Computed values

r²SCAN+SOC predicts that holes in BaZn2Sb2 (space group Pnma, No. 62) (remark: The undoped crystal's own electrons and holes change the coefficient by 10 μV/K or more up to 10¹⁹ per cm³ at 300 K, up to 10²⁰ at 600 K and up to 10²⁰ at 900 K, and the second set's often at heavier doping and lower temperature too. Those values, of which some even have their sign reversed, hang on the overlap, and on giving electrons and holes the same relaxation time. r2SCAN can close a real gap. HSE06 gives these bands a gap of 0.05 eV) has a highest power factor over relaxation time (with a coefficient of at least 100 microvolt per K, 600 K) of 8.8 ×10¹⁰ W/(m K² s) and a highest power factor over relaxation time (with a coefficient of at least 100 microvolt per K, 900 K) of 18 ×10¹⁰ W/(m K² s).

r²SCAN+SOC gives holes in Ga2Se5 (space group I4/m, No. 87) a highest power factor over relaxation time (300 K) of 39 ×10¹⁰ W/(m K² s), a highest power factor over relaxation time (600 K) of 60 ×10¹⁰ W/(m K² s) and a highest power factor over relaxation time (900 K) of 68 ×10¹⁰ W/(m K² s).

HSE06+SOC gives holes in ZrS3 (space group Cmcm, No. 63) a highest power factor over relaxation time (300 K) of 11 ×10¹⁰ W/(m K² s), a highest power factor over relaxation time (600 K) of 32 ×10¹⁰ W/(m K² s) and a highest power factor over relaxation time (900 K) of 48 ×10¹⁰ W/(m K² s).

r²SCAN+SOC predicts that holes in CdCl2-type CdBr2 has a highest power factor over relaxation time (300 K) of 50 ×10¹⁰ W/(m K² s), a highest power factor over relaxation time (600 K) of 76 ×10¹⁰ W/(m K² s) and a highest power factor over relaxation time (900 K) of 83 ×10¹⁰ W/(m K² s).

r²SCAN+SOC gives electrons in SrCaZnAsP (space group Cmc21, No. 36) a highest power factor over relaxation time (with a coefficient of at least 100 microvolt per K, 300 K) of 4.0 ×10¹⁰ W/(m K² s), a highest power factor over relaxation time (with a coefficient of at least 100 microvolt per K, 600 K) of 12 ×10¹⁰ W/(m K² s) and a highest power factor over relaxation time (with a coefficient of at least 100 microvolt per K, 900 K) of 23 ×10¹⁰ W/(m K² s).

HSE06+SOC gives holes in SrTaAsO6 (space group P312, No. 149) (remark: The holes are so heavy that they may hop rather than move in bands, which the calculation assumes) a highest power factor over relaxation time (300 K) of 15 ×10¹⁰ W/(m K² s), a highest power factor over relaxation time (600 K) of 16 ×10¹⁰ W/(m K² s) and a highest power factor over relaxation time (900 K) of 17 ×10¹⁰ W/(m K² s).

HSE06+SOC gives electrons in Cu3VO4 (space group I-42m) a highest power factor over relaxation time (with a coefficient of at least 100 microvolt per K, 300 K) of 3.4 ×10¹⁰ W/(m K² s).

r²SCAN+SOC gives holes in BaP2 (space group P21/c, No. 14) (remark: The undoped crystal's own electrons and holes change the coefficient by 10 μV/K or more up to 10¹⁸ per cm³ at 600 K and up to 10¹⁹ at 900 K, and the second set's often at heavier doping and lower temperature too. Those values hang on the gap, and on giving electrons and holes the same relaxation time. r2SCAN usually makes a gap too narrow. HSE06 gives these bands a gap of 1.12 eV) a highest power factor over relaxation time (with a coefficient of at least 100 microvolt per K, 300 K) of 13 ×10¹⁰ W/(m K² s).

HSE06+SOC predicts that electrons in K3YF6 (space group P21/c) has a highest power factor over relaxation time (600 K) of 8.9 ×10¹⁰ W/(m K² s) and a highest power factor over relaxation time (900 K) of 16 ×10¹⁰ W/(m K² s).

HSE06+SOC gives electrons in Rb3HSe2O8 (space group C2/c, No. 15) a highest power factor over relaxation time (300 K) of 3.0 ×10¹⁰ W/(m K² s), a highest power factor over relaxation time (600 K) of 8.2 ×10¹⁰ W/(m K² s) and a highest power factor over relaxation time (900 K) of 14 ×10¹⁰ W/(m K² s).

HSE06+SOC gives electrons in β-Ge3N4 (space group P63/m, No. 176) a highest power factor over relaxation time (300 K) of 2.1 ×10¹⁰ W/(m K² s), a highest power factor over relaxation time (600 K) of 5.9 ×10¹⁰ W/(m K² s) and a highest power factor over relaxation time (900 K) of 11 ×10¹⁰ W/(m K² s).

HSE06 predicts that holes in TlTbS2 (space group R-3m, No. 166) has a highest power factor over relaxation time (300 K) of 2.8 ×10¹⁰ W/(m K² s), a highest power factor over relaxation time (600 K) of 7.5 ×10¹⁰ W/(m K² s) and a highest power factor over relaxation time (900 K) of 14 ×10¹⁰ W/(m K² s).

r²SCAN+SOC predicts that holes in Ag3SbO4 (space group P4122) (remark: The undoped crystal's own electrons and holes change the coefficient by 10 μV/K or more up to 10¹⁹ per cm³ at 300 K, up to 10²⁰ at 600 K and up to 10²¹ at 900 K, and the second set's often at heavier doping and lower temperature too. Those values, of which some even have their sign reversed, hang on the gap, and on giving electrons and holes the same relaxation time. r2SCAN usually makes a gap too narrow. HSE06 gives these bands a gap of 1.04 eV) has a highest power factor over relaxation time (300 K) of 11 ×10¹⁰ W/(m K² s), a highest power factor over relaxation time (600 K) of 16 ×10¹⁰ W/(m K² s) and a highest power factor over relaxation time (900 K) of 13 ×10¹⁰ W/(m K² s).

HSE06+SOC gives holes in BaTeO4 (space group P21/c, No. 14) a highest power factor over relaxation time (300 K) of 12 ×10¹⁰ W/(m K² s), a highest power factor over relaxation time (600 K) of 24 ×10¹⁰ W/(m K² s) and a highest power factor over relaxation time (900 K) of 26 ×10¹⁰ W/(m K² s).

HSE06 predicts that electrons in PbFCl-type TbOCl has a highest power factor over relaxation time (300 K) of 15 ×10¹⁰ W/(m K² s), a highest power factor over relaxation time (600 K) of 45 ×10¹⁰ W/(m K² s) and a highest power factor over relaxation time (900 K) of 78 ×10¹⁰ W/(m K² s).

r²SCAN+SOC predicts that holes in luzonite-type Ga0.75Al0.25As has a highest power factor over relaxation time (300 K) of 8.9 ×10¹⁰ W/(m K² s), a highest power factor over relaxation time (600 K) of 32 ×10¹⁰ W/(m K² s) and a highest power factor over relaxation time (900 K) of 65 ×10¹⁰ W/(m K² s).

r²SCAN+SOC gives holes in AgScSnS4 (space group Imma, No. 74) (remark: The undoped crystal's own electrons and holes change the coefficient by 10 μV/K or more up to 10¹⁹ per cm³ at 600 K and up to 10²⁰ at 900 K, and the second set's often at heavier doping and lower temperature too. Those values, of which some even have their sign reversed, hang on the gap, and on giving electrons and holes the same relaxation time. r2SCAN usually makes a gap too narrow. HSE06 gives these bands a gap of 0.92 eV) a highest power factor over relaxation time (with a coefficient of at least 100 microvolt per K, 300 K) of 13 ×10¹⁰ W/(m K² s).

r²SCAN+SOC gives holes in C2H3AgN4 (space group C2/c, No. 15) a highest power factor over relaxation time (300 K) of 13 ×10¹⁰ W/(m K² s), a highest power factor over relaxation time (600 K) of 13 ×10¹⁰ W/(m K² s) and a highest power factor over relaxation time (900 K) of 12 ×10¹⁰ W/(m K² s).

r²SCAN+SOC gives holes in CaCd2As2 (space group P-3m1, No. 164) (remark: The undoped crystal's own electrons and holes change the coefficient by 10 μV/K or more up to 10¹⁸ per cm³ at 900 K, and the second set's often at heavier doping and lower temperature too. Those values hang on the gap, and on giving electrons and holes the same relaxation time. r2SCAN usually makes a gap too narrow. HSE06 gives these bands a gap of 0.87 eV) a highest power factor over relaxation time (with a coefficient of at least 100 microvolt per K, 600 K) of 20 ×10¹⁰ W/(m K² s).

r²SCAN+SOC gives holes in Ag2CdSiTeS3 (space group Cm, No. 8) (remark: The undoped crystal's own electrons and holes change the coefficient by 10 μV/K or more up to 10¹⁸ per cm³ at 900 K, and the second set's often at heavier doping and lower temperature too. Those values hang on the gap, and on giving electrons and holes the same relaxation time. r2SCAN usually makes a gap too narrow. HSE06 gives these bands a gap of 1.49 eV) a highest power factor over relaxation time (300 K) of 12 ×10¹⁰ W/(m K² s), a highest power factor over relaxation time (600 K) of 28 ×10¹⁰ W/(m K² s) and a highest power factor over relaxation time (900 K) of 38 ×10¹⁰ W/(m K² s).

HSE06+SOC gives holes in Mg2HfO4 (space group Fd-3m, No. 227) a highest power factor over relaxation time (300 K) of 36 ×10¹⁰ W/(m K² s), a highest power factor over relaxation time (600 K) of 43 ×10¹⁰ W/(m K² s) and a highest power factor over relaxation time (900 K) of 42 ×10¹⁰ W/(m K² s).

HSE06+SOC predicts that electrons in α-BeCl2 (space group Ibam, No. 72) has a highest power factor over relaxation time (300 K) of 7.0 ×10¹⁰ W/(m K² s), a highest power factor over relaxation time (600 K) of 22 ×10¹⁰ W/(m K² s) and a highest power factor over relaxation time (900 K) of 42 ×10¹⁰ W/(m K² s).

HSE06+SOC predicts that holes in ordered Mg0.2Cd0.8Te (space group I-4m2, No. 119) has a highest power factor over relaxation time (300 K) of 5.5 ×10¹⁰ W/(m K² s), a highest power factor over relaxation time (600 K) of 13 ×10¹⁰ W/(m K² s) and a highest power factor over relaxation time (900 K) of 23 ×10¹⁰ W/(m K² s).

HSE06+SOC gives electrons in ordered Mg0.5Zn0.5Te (space group P-4m2, No. 115) a highest power factor over relaxation time (with a coefficient of at least 100 microvolt per K, 300 K) of 1.6 ×10¹⁰ W/(m K² s), a highest power factor over relaxation time (with a coefficient of at least 100 microvolt per K, 600 K) of 12 ×10¹⁰ W/(m K² s) and a highest power factor over relaxation time (with a coefficient of at least 100 microvolt per K, 900 K) of 33 ×10¹⁰ W/(m K² s).

r²SCAN+SOC predicts that holes in ReTe2 (space group P-1, No. 2) (remark: The undoped crystal's own electrons and holes change the coefficient by 10 μV/K or more up to 10¹⁹ per cm³ at 600 K and up to 10²⁰ at 900 K, and the second set's often at heavier doping and lower temperature too. Those values hang on the gap, and on giving electrons and holes the same relaxation time. r2SCAN usually makes a gap too narrow. HSE06 gives these bands a gap of 0.81 eV) has a highest power factor over relaxation time (300 K) of 10 ×10¹⁰ W/(m K² s), a highest power factor over relaxation time (600 K) of 20 ×10¹⁰ W/(m K² s) and a highest power factor over relaxation time (900 K) of 27 ×10¹⁰ W/(m K² s).

r²SCAN+SOC predicts that electrons in BiScTe3 (space group R3m) (remark: The undoped crystal's own electrons and holes change the coefficient by 10 μV/K or more up to 10¹⁹ per cm³ at 300 K, up to 10¹⁹ at 600 K and up to 10²⁰ at 900 K, and the second set's often at heavier doping and lower temperature too. Those values, of which some even have their sign reversed, hang on the gap, and on giving electrons and holes the same relaxation time. r2SCAN usually makes a gap too narrow. HSE06 gives these bands a gap of 0.02 eV) has a highest power factor over relaxation time (with a coefficient of at least 100 microvolt per K, 300 K) of 2.0 ×10¹⁰ W/(m K² s).

r²SCAN+SOC gives holes in SrCaMgP2 (space group Cmc21, No. 36) a highest power factor over relaxation time (300 K) of 4.6 ×10¹⁰ W/(m K² s), a highest power factor over relaxation time (600 K) of 16 ×10¹⁰ W/(m K² s) and a highest power factor over relaxation time (900 K) of 28 ×10¹⁰ W/(m K² s).

r²SCAN+SOC gives holes in defect chalcopyrite HgIn2Se4 (remark: The undoped crystal's own electrons and holes change the coefficient by 10 μV/K or more up to 10¹⁸ per cm³ at 900 K, and the second set's often at heavier doping and lower temperature too. Those values hang on the gap, and on giving electrons and holes the same relaxation time. r2SCAN usually makes a gap too narrow. HSE06 gives these bands a gap of 1.33 eV) a highest power factor over relaxation time (with a coefficient of at least 100 microvolt per K, 300 K) of 7.6 ×10¹⁰ W/(m K² s).

r²SCAN+SOC predicts that holes in CaMg2Ga2N4 (space group Cm, No. 8) has a highest power factor over relaxation time (300 K) of 30 ×10¹⁰ W/(m K² s), a highest power factor over relaxation time (600 K) of 50 ×10¹⁰ W/(m K² s) and a highest power factor over relaxation time (900 K) of 64 ×10¹⁰ W/(m K² s).

r²SCAN+SOC gives holes in calcite-type InBO3 (space group R-3c, No. 167) a highest power factor over relaxation time (300 K) of 40 ×10¹⁰ W/(m K² s), a highest power factor over relaxation time (600 K) of 67 ×10¹⁰ W/(m K² s) and a highest power factor over relaxation time (900 K) of 79 ×10¹⁰ W/(m K² s).

HSE06+SOC predicts that holes in ScNbSi2O8 (space group I-4m2) has a highest power factor over relaxation time (300 K) of 9.1 ×10¹⁰ W/(m K² s), a highest power factor over relaxation time (600 K) of 31 ×10¹⁰ W/(m K² s) and a highest power factor over relaxation time (900 K) of 51 ×10¹⁰ W/(m K² s).

HSE06+SOC predicts that electrons in BaGeTeO6 (space group P312, No. 149) has a highest power factor over relaxation time (300 K) of 2.9 ×10¹⁰ W/(m K² s), a highest power factor over relaxation time (600 K) of 7.8 ×10¹⁰ W/(m K² s) and a highest power factor over relaxation time (900 K) of 14 ×10¹⁰ W/(m K² s).